Calculated properties

Crystal; Symmetry; Case; Method; Remark; Result; experiment
SnTiF6; Fm-3m; -; HSE06+BSE; -; "binding energy of the lowest zero-momentum exciton 1.090 eV; n_BSE(589 nm) 1.836"; -
AuHI; Fmmm; -; r2SCAN+rVV10; -; "electron effective mass along [100] 0.32 m_e; me* along c 0.50 m_e; electron effective mass along [010] 1.1 m_e"; -
Pd₄RuTi₃; P4/mmm; -; r²SCAN; -; "absorption cross section per particle volume (C_abs/V) for a small sphere immersed in water, 400 to 700 nm 7.7 μm²/μm³; absorption cross section per particle volume (C_abs/V) for a small sphere immersed in water, 700 to 1350 nm 4.1 μm²/μm³"; -
P₄Si₂Sr₃; C2/c; -; r2SCAN + spin-orbit coupling; The undoped crystal's own electrons and holes change the coefficient by 10 μV/K or more up to 10¹⁸ per cm³ at 900 K, and the second set's often at heavier doping and lower temperature too. Those values hang on the gap, and on giving electrons and holes the same relaxation time. r2SCAN usually makes a gap too narrow. HSE06 gives these bands a gap of 1.56 eV; "intrinsic σ/τ along the most conductive axis at 600 K 0.00012 ×10¹⁸ per Ω m s; intrinsic σ/τ along the most conductive axis at 900 K 0.010 ×10¹⁸ per Ω m s; second-largest eigenvalue of the σ/τ tensor at zero doping and 600 K 0.00010 ×10¹⁸ per Ω m s; second-largest eigenvalue of the σ/τ tensor at zero doping and 900 K 0.0084 ×10¹⁸ per Ω m s; relaxation-time-normalized conductivity at 600 K (undoped, third-highest principal value) 2.4e-05 ×10¹⁸ per Ω m s; relaxation-time-normalized conductivity at 900 K (undoped, third-highest principal value) 0.0026 ×10¹⁸ per Ω m s"; -
Zr2AuZn2; C2/m; -; r²SCAN; -; "Zr 4d orbital occupancy per atom 3.3; occupied Zr 4d band centre relative to EF -1.71 eV; Au 5d orbital occupancy per atom 9.6; occupied Au 5d band centre relative to EF -5.17 eV; Zn 3d orbital occupancy per atom 9.9; occupied Zn 3d band centre relative to EF -7.33 eV"; -
Hg₃Th; P6₃/mmc; -; r²SCAN; -; "ħω_p (intraband, unscreened) 4.08 eV; lowest principal unscreened plasma frequency 3.97 eV; position of the lowest plasmon resonance 12.69 eV; negative of the ratio of the real to the imaginary part of the permittivity at 633 nm 0.76; solar absorptance of an opaque sample 34 %; visible light transmittance of a 10 nm film 34 %"; -
BaMgPt₂Si₂; P3̄m1; -; r²SCAN; -; "minimum platinum–silicon bond distance d_min 2.47 Å; minimum magnesium–platinum bond distance d_min 2.79 Å; minimum barium–silicon bond distance d_min 3.51 Å"; -
CuInS₂; Pmn2₁; -; GGA-PBEsol; -; "softest optical mode frequency at q = 0 (negative if unstable) 52.65 cm^-1; mean phonon thermal conductivity κph at a temperature of 300 K 5.756 W m-1 K-1; average lattice thermal conductivity of the isotopically pure crystal at room temperature 5.779 W m-1 K-1"; CuInS2 (chalcopyrite, I-42d): thermal conductivity 0.037 W/(cm K)
AuSrTe₃Y; P2₁/m; -; r2SCAN+rVV10; -; "C11 46.5 GPa; C12 23.0 GPa; C13 37.9 GPa; C22 87.0 GPa; C23 29.4 GPa; C33 52.5 GPa"; -
PdPt₇; Fm3̄m; +2.25% (001) biaxial strain; r²SCAN; doubtful; mean in-plane stress (negative in compression) 3.730 GPa; -
Li₆Mg₃Tl; P2₁/m; -; r²SCAN; -; "Fermi-level DOS projected onto Tl 6s orbitals (per eV per Tl atom) 0.061; Fermi-level DOS projected onto Tl 6p orbitals (per eV per Tl atom) 0.66"; -
CoCu₂O₂S₂Sr₂; I4/mmm; (103) face, terminated by a half layer of OS₂ over Cu; r²SCAN; -; "energy of the lowest unoccupied surface state below the CBM 0.31 eV; direction-averaged surface stress (tensile positive) 0.4 N/m"; -
In₃MgPt₄; I4/mmm; -; r²SCAN; -; "electric field gradient Vzz at Mg 0.13 ×10²¹ V/m²; (Vxx − Vyy)/Vzz at the Mg site 0.00; Mg NQCC (absolute value) 0.634 MHz; highest pure quadrupole resonance frequency of magnesium 0.190 MHz"; -
Fe₈H₆O₁₅; P1; -; r2SCAN+U+rVV10; -; V/N 9.1 A^3/atom; -
hcp In; P6₃/mmc; starting from the Cmcm structure; r²SCAN; doubtful; relative total energy (I4/mmm phase taken as zero) 7.15 meV per atom; -
MnNi₅Pt₂; Cmmm; -; SCAN; -; "DOS near EF (about ±0.2 eV) 0.685 states/eV per atom; degree of spin polarisation around EF -45.97 %; maximum local spin moment 3.727 Bohr magnetons"; -